Calculations on Y₅Ni₂Bi (I4/mcm) with r2SCAN+rVV10 yield a total spin moment per formula unit of 0.00 μB.

With r2SCAN+U+rVV10, we obtain for Fe₃(O₂)₄(PO₄)₂ (P1̄) a total spin moment per formula unit of 0.00 μB.

Calculations on FeSn2 (I4/mcm) with DFT (PBE) yield a total spin moment per formula unit of 0.00 μB.

Calculations on TlTiCl₃ (P1̄) with r2SCAN+U yield a total spin moment per formula unit of 0.00 μB.

With r2SCAN+U, we obtain for KCoCl₃ (R3̄c) a total spin moment per formula unit of 0.00 μB.

Calculations on ScAl₃N₄ (Cm) with r2SCAN+rVV10 yield a total spin moment per formula unit of 0.00 μB.

With r2SCAN meta-GGA, we obtain for SrB₂S₄ (P2₁/c) a total spin moment per formula unit of 0.00 μB.

Calculations on scheelite-type LaAsO₄ with r2SCANh yield a total spin moment per formula unit of 0.00 μB.

With DFT (PBEsol), we obtain for Cu₅Si (P6̄2m) a total spin moment per formula unit of 0.00 μB.

With r2SCAN meta-GGA, we obtain for K₂Hg₂IrO₆ (C2/m) a total spin moment per formula unit of 0.00 μB.

With r2SCAN+rVV10, we obtain for SrY₃Te₃I₂ (P3m1) a total spin moment per formula unit of 0.00 μB.

Calculations on Ba4TcO6 (R-3c) with r2SCAN meta-GGA yield a total spin moment per formula unit of 0.00 μB.

Calculations on Fe₃Co₂ (I4/mmm) with DFT (PBEsol) yield a total spin moment per formula unit of 10.96 μB.

Calculations on PbRhO3 (Pnma) with DFT (PBEsol) yield a total spin moment per formula unit of 0.00 μB.

Calculations on Sr₃WO₆ (Cc) with HSE06 hybrid DFT yield a total spin moment per formula unit of 0.00 μB.

With r2SCAN+rVV10, we obtain for Mg₂MnN₂ (I4/mmm) a total spin moment per formula unit of 0.00 μB.

Calculations on CaSc2BC3 (Cmcm) with r2SCAN meta-GGA yield a total spin moment per formula unit of 0.00 μB.

With r2SCAN meta-GGA, we obtain for NiMnO2 (P3m1) a total spin moment per formula unit of 0.00 μB.

Calculations on BaTl₃ (P6₃/mmc) with r2SCAN+rVV10 yield a total spin moment per formula unit of 0.00 μB.

Calculations on Mn₂NiAl₃ (P4/mmm) with r2SCAN meta-GGA (remark: other calculations of this phase find no net moment) yield a total spin moment per formula unit of 5.43 μB.

With r2SCAN+rVV10, we obtain for Y4AlSe2 (Cmcm) a total spin moment per formula unit of 0.00 μB.

With r2SCAN meta-GGA, we obtain for SrAgTe2 (P4/nmm) a total spin moment per formula unit of 0.00 μB.

With r2SCAN meta-GGA, we obtain for NdB₆ (Pm3̄m) (remark: other calculations of this phase find no net moment) a total spin moment per formula unit of 3.34 μB.

Calculations on HfZrTa₄Si₂ (I4̄m2) with DFT (PBE) yield a total spin moment per formula unit of 0.00 μB.